CsLaRu4As4 (No. 123) by PBEsol → cell volume V 211.2 Å³, number of formula units Z 1
zinc-blende cuprous bromide by PET-MAD-S 1.6 (machine-learned potential) → volume of the conventional unit cell 180.1 Å³, number of atoms in the cell 8
V4O4(PO4)F (No. 85) by r2SCAN+U → volume of the unit cell 339.6 Å³, number of atoms in the cell 28
PtTeO4 (No. 15) by r²SCAN → conventional cell volume (Z = 4) 415.4 Å³
Ti2V2CN3 (No. 65) by PET-OMat-S (machine-learned potential) → unit-cell volume (16 atoms) 149.1 Å³
LuTcB2 (No. 62) by r²SCAN → volume of the conventional unit cell (Z = 4) 192.8 Å³, volume per atom 12.05 Å³
Gd4CuCr6O24 (No. 1) by r²SCAN → unit cell volume (Z = 1) 437.5 Å³
Ge4SSeTe2 (No. 6) by rev-vdW-DF2 → unit cell volume 203.7 Å³, number of formula units Z 1
Ge3Sn (P63mc) by PBE → volume of the conventional unit cell 217.1 Å³, number of atoms in the cell 8
La3AsTe3 (P213) by PBEsol → unit cell volume 828.5 Å³, number of atoms in the cell 28, volume per atom 29.59 Å³
BeAl4B2O10 (No. 14) by r²SCAN → unit cell volume 266.9 Å³, number of atoms in the cell 34
ZrTeO4 (No. 65) by PBEsol → volume of the conventional unit cell 161.9 Å³, number of formula units Z 2
HfTi5C4 (No. 156) by r2SCAN+D3(BJ)-ATM → cell volume V 126.3 Å³, number of formula units Z 1
AuBi3O6 (No. 10) by TM → volume of the unit cell 151.6 Å³, number of formula units Z 1
CsBiHf2O6 (Pmn21) by r²SCAN → cell volume V 303.8 Å³, number of atoms in the cell 20
Heusler ScPt2Al by r²SCAN → conventional cell volume 256.2 Å³, number of atoms in the cell 16
Li6TlSn8Br24 (No. 5) by HSEsol → cell volume (Z = 4) 4942 Å³
β-tin elemental silicon (No. 141) by PBEsol → unit cell volume 60.39 Å³, number of atoms in the cell 4
HfSnMnN (No. 63) by r2SCAN+rVV10 → cell volume V (16 atoms) 278.3 Å³
NaLi2AsS4 (I-42m) by r²SCAN → unit cell volume (16 atoms) 336.2 Å³
Pt3PdCoNiSi6 (No. 6) by SOGGA → volume of the conventional unit cell (12 atoms) 156.8 Å³
Th3Co (No. 63) by PBEsol → conventional cell volume (16 atoms) 403.2 Å³, volume per atom 25.20 Å³
Ga2AlPAs2 (No. 44) by PET-OMAD-S (machine-learned potential) → cell volume 262.6 Å³, number of atoms in the cell 12
Zn4Mg3Se3Te4 (No. 160) by r²SCAN → cell volume (hexagonal axes) 1172 Å³, number of atoms in the cell 42, volume per atom 27.90 Å³
BeHg3Te4 (I-42m) by GAM → volume of the unit cell (16 atoms) 556.6 Å³, volume per atom 34.79 Å³
MgCeSn (I4/mmm) by PBEsol → volume of the unit cell 315.3 Å³, number of atoms in the cell 12
YScZn2 (No. 225) by r²SCAN → unit cell volume 329.3 Å³, number of atoms in the cell 16, volume per atom 20.58 Å³
lithium rhodanide (LiSCN) (No. 12) by r²SCAN → volume of the unit cell (16 atoms) 270.4 Å³
ordered Hf0.5Ti0.5O2 (No. 18) by PBEsol → cell volume (12 atoms) 133.8 Å³, volume per atom 11.15 Å³
W3Ag (Immm) by r²SCAN → unit-cell volume 129.9 Å³, number of formula units Z 2, volume per atom 16.23 Å³
In4AsSb3 (No. 156) by PBEsol → conventional cell volume 263.9 Å³, number of formula units Z 1
NaLuO2 (No. 166) by r²SCAN → volume of the conventional unit cell (hexagonal axes, Z = 3) 156.6 Å³, volume per atom 13.05 Å³